Calculated properties

We ran GGA-PBEsol on Ba2SrAl3Si3H3 in R3 and found that its density is 3.723 g/cm3, its mean nearest-neighbour distance is 2.130 Å, its lattice parameter along the a axis is 7.393 Å, its lattice constant c is 15.00 Å, its mean interatomic distance between strontium and its 3 nearest neighbouring atoms is 2.448 Å and its mean interatomic distance between barium and its 3 nearest neighbouring atoms is 2.569 Å.
When K2FeAu(CN)4 in #10 is calculated with r²SCAN, the density is 3.02 g/cm3, the ΔE vs. competing phases is 281 meV atom⁻¹ and the cohesive energy of the solid is 4.94 eV atom⁻¹.
When double perovskite Sr2YbRuO6 is calculated with r²SCAN, the density is 6.76 g/cm3, the ΔE vs. competing phases is -37 meV atom⁻¹ and the cohesive energy of the solid is 5.54 eV atom⁻¹.
We ran r²SCAN on NpIr2Si2 (neptunium iridium silicide) in #139 and found that its density is 12.92 g/cm3, its ΔE vs. competing phases is 182 meV atom⁻¹, its cohesive energy of the solid is 6.44 eV atom⁻¹ and its density of states at the Fermi energy is 0.61 per eV per atom.
When O3-Na3Ni2SbO6 is calculated with GGA-PBE, the density is 4.98 g/cm3, the ΔE vs. competing phases is 36 meV atom⁻¹ and the cohesive energy of the solid is 4.17 eV atom⁻¹.
We ran r²SCAN on TlMnTe2 (thallium manganese telluride) in #119 and found that its density is 6.62 g/cm3, its ΔE vs. competing phases is 96 meV atom⁻¹, its cohesive energy of the solid is 2.81 eV atom⁻¹ and its density of states at the Fermi energy is 0.36 per eV per atom.
When Sr2CuO2Br2 in I4/mmm is calculated with r2SCAN+rVV10, the density is 5.26 g/cm3, the ΔE vs. competing phases is -39 meV atom⁻¹ and the cohesive energy of the solid is 4.62 eV atom⁻¹.
We ran r²SCAN on Cs2BiInBr6 (cesium bismuth indium bromide) in #87 and found that its density is 4.34 g/cm3 and its cohesive energy of the solid is 2.76 eV atom⁻¹.
We ran r2SCAN+rVV10 on RbNaH2 (rubidium sodium hydride) in #166 and found that its density is 2.36 g/cm3, its ΔE vs. competing phases is 61 meV atom⁻¹ and its cohesive energy of the solid is 1.89 eV atom⁻¹.
We ran r²SCAN on K2SrSnI6 in C2 and found that its density is 3.60 g/cm3 and its cohesive energy of the solid is 2.84 eV atom⁻¹.
When TlTaS3 (thallium tantalum sulfide) in #62 is calculated with r²SCAN, the density is 6.73 g/cm3, the ΔE vs. competing phases is -26 meV atom⁻¹ and the cohesive energy of the solid is 4.74 eV atom⁻¹.
When Nb4MoC5 in I4/m is calculated with GGA-PBE, the density is 7.89 g/cm3, the ΔE vs. competing phases is 80 meV atom⁻¹, the cohesive energy of the solid is 7.76 eV atom⁻¹ and the density of states at the Fermi energy is 0.41 per eV per atom.
When LiScS2 (lithium scandium sulfide) in #164 is calculated with r²SCAN, the density is 2.67 g/cm3, the ΔE vs. competing phases is 28 meV atom⁻¹ and the cohesive energy of the solid is 4.87 eV atom⁻¹.
We ran r2SCAN+rVV10 on NiAs-type nickel polonide and found that its density is 11.18 g/cm3, its ΔE vs. competing phases is 93 meV atom⁻¹, its cohesive energy of the solid is 3.65 eV atom⁻¹ and its density of states at the Fermi energy is 0.60 per eV per atom.
We ran r²SCAN on WRe5B2 (tungsten rhenium boride) in #38 and found that its density is 18.96 g/cm3, its cohesive energy of the solid is 7.49 eV atom⁻¹ and its density of states at the Fermi energy is 0.53 per eV per atom.
When Sr2NiFeO6 (strontium nickel iron oxide) in #225 is calculated with r²SCAN, the density is 5.84 g/cm3, the ΔE vs. competing phases is 68 meV atom⁻¹, the cohesive energy of the solid is 5.04 eV atom⁻¹ and the density of states at the Fermi energy is 0.34 per eV per atom.
We ran r²SCAN on the Lu-Fe-Al compound Lu2Fe3Al in #194 and found that its density is 9.19 g/cm3, its ΔE vs. competing phases is 0 meV atom⁻¹, its cohesive energy of the solid is 4.57 eV atom⁻¹ and its density of states at the Fermi energy is 0.72 per eV per atom.
When MnS (Fm-3m) is measured, the density is 3990 kg/m³ (298 K) and the cohesive energy is 773.7 kJ/mol (298 K). When manganese sulfide (MnS) in #194 is calculated with r²SCAN, the density is 4.24 g/cm3 and the cohesive energy of the solid is 4.18 eV atom⁻¹.
Experiment gives unstrained GaSb (cubic, F-43m) a density of 5.61 g/cm³. We ran GGA-PBEsol on cubic gallium antimonide (-1% biaxial strain in the (110) plane) and found that its density is 5.653 g/cm3, its mean nearest-neighbour distance is 2.628 Å, its d_min(Ga–first shell) is 2.628 Å, its maximum distance from Ga to its first-shell neighbors is 2.640 Å and its strain perpendicular to the (110) plane is 0.590 %.
When Li2AlBO4 in #31 is calculated with r²SCAN, the density is 2.83 g/cm3 and the cohesive energy of the solid is 5.75 eV atom⁻¹.
We ran r²SCAN on Na3CuF5 (sodium copper fluoride) in #15 and found that its density is 3.33 g/cm3 and its cohesive energy of the solid is 3.80 eV atom⁻¹.
Measurements on ScN (Fm-3m) find a density of 4.21 g/cm³ (cubic, theoretical (fully dense) density) and a cohesive energy of 6.7 eV per atom (rock-salt). When rock-salt ScN in Fm-3m is calculated with GGA-PBE, the density is 4.27 g/cm3, the ΔE vs. competing phases is -238 meV atom⁻¹, the cohesive energy of the solid is 6.60 eV atom⁻¹ and the density of states at the Fermi energy is 0.01 per eV per atom.
When Ge3SiO8 in #12 is calculated with r²SCAN, the density is 5.81 g/cm3, the ΔE vs. competing phases is 50 meV atom⁻¹ and the cohesive energy of the solid is 5.32 eV atom⁻¹.
When Fe2(OH)2F4·3H2O in C2 is calculated with r2SCAN+U+rVV10, the density is 2.51 g/cm3 and the ΔE vs. competing phases is 27 meV atom⁻¹.
We ran r2SCAN+rVV10 on LiBiO2 in C2/c and found that its density is 7.01 g/cm3, its ΔE vs. competing phases is 66 meV atom⁻¹ and its cohesive energy of the solid is 4.04 eV atom⁻¹.
Measurements on Zn(OH)2 (P212121) find a density of 3.03 g/cm³. We ran r2SCAN+rVV10 on Zn(OH)2 in Cmc21 (no spin) and found that its density is 4.08 g/cm3 and its cohesive energy of the solid is 3.69 eV atom⁻¹.
In experiments on Te3Cl2 (P21/c), the density is 4.98 g/cm³ (single crystal, X-ray). When tritellurium dichloride (Te3Cl2) in #13 is calculated with r2SCAN+D4, the density is 4.28 g/cm3 and the ΔE vs. competing phases is 45 meV atom⁻¹.
We ran r2SCAN+rVV10 on ScRuP (scandium ruthenium phosphide) in #62 and found that its density is 6.56 g/cm3, its cohesive energy of the solid is 6.06 eV atom⁻¹ and its density of states at the Fermi energy is 0.33 per eV per atom.
When BaSrPI in P21/m is calculated with r²SCAN, the density is 4.21 g/cm3, the ΔE vs. competing phases is 5 meV atom⁻¹ and the cohesive energy of the solid is 3.81 eV atom⁻¹.
In the lab, PdTe (P63/mmc) shows a density of 9.18 g/cm³ (kotulskite, nickeline type) and a cohesive energy of 626 kJ/mol, or 3.24 eV per atom (heats of formation). When kotulskite (PdTe) in P63/mmc is calculated with r²SCAN, the density is 8.94 g/cm3, the cohesive energy of the solid is 3.54 eV atom⁻¹ and the density of states at the Fermi energy is 0.528 per eV per atom.
We ran r²SCAN on OsTeS in Pmn21 and found that its density is 10.01 g/cm3, its ΔE vs. competing phases is 123 meV atom⁻¹ and its cohesive energy of the solid is 4.65 eV atom⁻¹.
We ran r²SCAN on the Rh-Pd-Pt compound RhPdPt2 in #123 and found that its density is 16.75 g/cm3, its ΔE vs. competing phases is 34 meV atom⁻¹, its cohesive energy of the solid is 5.23 eV atom⁻¹ and its density of states at the Fermi energy is 1.35 per eV per atom.